Simulation summary

With HSE, we obtain for VC2O6 in I-42d a largest unsigned sphere-projected magnetic moment among vanadium sites of 0.80 μ_B.
Calculations on electrons in KCrO3Cl in P21/c with HSE06 with spin–orbit coupling (remark: The electrons are so heavy that they may hop rather than move in bands, which the calculation assumes) yield a Seebeck coefficient at 300 K and a carrier concentration of 1e+18 cm⁻³ of -735 μV K⁻¹, a Seebeck coefficient at 300 K and a carrier concentration of 1e+19 cm⁻³ of -537 μV K⁻¹, a Seebeck coefficient at 300 K and a carrier concentration of 1e+20 cm⁻³ of -340 μV K⁻¹ and a Seebeck coefficient at 300 K and a carrier concentration of 1e+21 cm⁻³ of -154 μV K⁻¹.
With r2SCAN with HSE06 band edges, we obtain for Zr on La's site in La2MoO6 in I41/acd (remark: further charges may be stable) an ε(1+/0) − E_v of 2.95 eV and an E_c − ε(1+/0) of 1.05 eV.
With r2SCAN+rVV10, we obtain for EuNaFr2I6 in Fm-3m a Fermi-level density of states of 0.61 per eV per atom.
With r²SCAN, we obtain for the (10-10) surface of D019 GaMn3 (MnGa termination above 2 Mn) an E_surf of 1.32 J/m2.
Calculations on TaCuS3 in Pnma with r2SCAN with spin–orbit coupling (remark: The undoped crystal's own electrons and holes change the coefficient by 10 μV/K or more up to 10¹⁹ per cm³ at 600 K and up to 10²⁰ at 900 K, and the second set's often at heavier doping and lower temperature too. Those values, of which some even have their sign reversed, hang on the gap, and on giving electrons and holes the same relaxation time. r2SCAN usually makes a gap too narrow) yield an intrinsic S_aa(300 K) of 462 μV K⁻¹, an intrinsic S_aa(600 K) of 314 μV K⁻¹, an intrinsic S_aa(900 K) of 241 μV K⁻¹, a b-axis Seebeck coefficient α_b (undoped, T = 300 K) of -524 μV K⁻¹, a b-axis Seebeck coefficient α_b (undoped, T = 600 K) of -215 μV K⁻¹ and a b-axis Seebeck coefficient α_b (undoped, T = 900 K) of -141 μV K⁻¹.
Calculations on C15H12Br2O in Cc with r²SCAN yield a band gap E_g neglecting spin-orbit coupling (r2SCAN) of 3.09 eV.
Calculations on KLi2YI6 in R3 with r2SCAN+rVV10 yield an energy above hull (E_hull) of 34 meV/atom, a cohesive energy of 3.23 eV atom⁻¹, a volumetric mass density of 4.08 g/cm3 and a formation energy per atom including spin-orbit coupling of -1.488 eV atom⁻¹.
With r2SCAN+U, we obtain for NiSbO4 in I41md an optical absorption per unit volume of a small spherical particle in water between 400 and 700 nm of 18 μm²/μm³ and an optical absorption per unit volume of a small spherical particle in water between 700 and 1350 nm of 12 μm²/μm³.
With r²SCAN, we obtain for MnCrHf in Imma a n(Hf 5d) per atom summed over filled states of 3.1, a hafnium 5d band centre (filled states only, Fermi level at zero) of -1.92 eV, a n(Cr 3d) per atom summed over filled states of 5.1, a chromium 3d band centre (filled states only, Fermi level at zero) of -2.09 eV, a n(Mn 3d) per atom summed over filled states of 5.7 and a manganese 3d band centre (filled states only, Fermi level at zero) of -2.57 eV.
Calculations on ZrCuSn in Pnma with r²SCAN yield an ε_2 at 3 eV excluding the intraband (Drude) term of 15 and an ε_2 at 5 eV excluding the intraband (Drude) term of 11.
Calculations on W_{Ta} in 1:2 ordered perovskite Ta2MgBa3O9 with r2SCAN with HSE06 band edges (remark: further charges may be stable) yield a number of unpaired electrons in the +1 charge state of 0.00, a number of unpaired electrons in the 0 charge state of 1, a number of unpaired electrons in the -1 charge state of 2 and a number of unpaired electrons in the -2 charge state of 3.
Calculations on Cu4Nb5Ge4 in I4/m with r²SCAN yield an ε_2 at 0.5 eV excluding the intraband (Drude) term of 52, an ε_2 at 0.75 eV excluding the intraband (Drude) term of 44, an ε_2 at 1 eV excluding the intraband (Drude) term of 35, an ε_2 at 1.25 eV excluding the intraband (Drude) term of 37, an ε_2 at 1.5 eV excluding the intraband (Drude) term of 27 and an ε_2 at 2 eV excluding the intraband (Drude) term of 20.
With r2SCAN+rVV10, we obtain for CuGeAsS in Pca21 a calculated Kane energy at the minimum direct band gap of 1.73 eV.
Calculations on orthorhombic Sr2Ge in Pnma with HSE06 with spin-orbit coupling where it matters, averaged at 300 K, over all directions yield an average hole effective mass (HSE06) of 0.52 m_e.
Calculations on RuTmF7 in P2_1/m with r²SCAN yield a max. spin moment in a sphere (excl. 4f moments) of 1.13 μ_B.
Calculations on Sb2Se2Te in R3m (under +2.25% shear between [11-20] and [1-100]) with HSE06+D3 yield an average nearest-neighbour interatomic distance of 2.874 Å, a shortest Sb–neighbor distance in the first coordination shell of 2.771 Å and a maximum first-shell Sb–neighbour separation r_max of 3.009 Å.
Calculations on TiHf2S6 in P-31m with r2SCAN+rVV10 yield an atomic volume of 21.3 Å^3/atom.
Calculations on ZrMg7 in P-6m2 with r²SCAN yield an intraband plasma frequency of 4.08 eV, a root-mean-square Fermi velocity of 5.03 ×10⁵ m/s, a λ × ρ_0 of 16.4 ×10⁻¹⁶ Ω m², a minimum plasma energy ħω_p of 3.91 eV, a highest plasma frequency ω_p in any direction of 4.16 eV and a ρλ product along the best axis of 16.2 ×10⁻¹⁶ Ω m².
Calculations on AlCu2Ca2 in C2/c with r²SCAN yield a Fermi-level density of states of 0.63 per eV per atom.
With r2SCAN+U, we obtain for CeLiCs2I6 in Fm-3m a calculated VBM–CBM gap of 2.08 eV.
With r²SCAN, we obtain for Co4BaB4 in P4_2/n a ρλ along the worst axis of 32.8 ×10⁻¹⁶ Ω m² and a transport spin polarisation of 93 %.
Calculations on neutral V_{I} (site 2 of 3) in N2H3I3 in P2_1/m (relative to the pure elements, supercell of 32 atoms) with rVV10 (remark: doubtful: the cell isn't fully relaxed) yield a formation enthalpy of 1.32 eV.
Calculations on CrMg2N3 in C2/c with HSE yield a calculated VBM–CBM gap of 1.24 eV.